CaAg2S2 [I41/amd] by PET-OMAD-S (machine-learned potential) -> lowest optical-branch frequency at the BZ center (negative for an imaginary mode) -26.74 cm^-1
LuHfSbO6 [P312] by r²SCAN+D3(BJ) -> lowest optical-branch frequency at the BZ center (negative for an imaginary mode) 82.90 cm^-1, mean electronic dielectric constant ε∞ 3.921, directionally averaged long-wavelength refractive index 1.980, birefringence Δn (ne − no) -0.164
Pt4NiAu [P4/mmm] by MACE-MPA-0 (machine-learned potential) -> lowest optical-branch frequency at the BZ center (negative for an imaginary mode) 49.09 cm^-1
CaTiO3 [R-3] by DFT-r2SCAN -> lowest optical-branch frequency at the BZ center (negative for an imaginary mode) 190.0 cm^-1, mean electronic dielectric constant ε∞ 4.357, directionally averaged long-wavelength refractive index 2.087, birefringence Δn (ne − no) -0.225 [observed: CaTiO3 (perovskite, Pnma): electronic permittivity = 6.3, refractive index = 2.34 (mean index), size of the birefringence = 0.017 (at 589 nm)]
Rb2HgTe [Fm-3m] by DFT-PBEsol -> lowest optical-branch frequency at the BZ center (negative for an imaginary mode) 33.45 cm^-1, mean electronic dielectric constant ε∞ 6.565, directionally averaged long-wavelength refractive index 2.562, birefringence Δn (ne − no) 0.000
Cd2HgZnS4 [R3m] by DFT-r2SCAN -> lowest optical-branch frequency at the BZ center (negative for an imaginary mode) 24.70 cm^-1
Ag2PbBr4 [C2/m], +0.75% biaxial strain in the (010) plane by GFN1-xTB (tight binding) (remark: doubtful: it relaxed to a cell whose proportions differ from the given one's by over 8%) -> lowest optical-branch frequency at the BZ center (negative for an imaginary mode) 30.04 cm^-1
BaLaTe2 [P4/mmm] by MACE-MPA-0 (machine-learned potential) -> lowest optical-branch frequency at the BZ center (negative for an imaginary mode) 45.76 cm^-1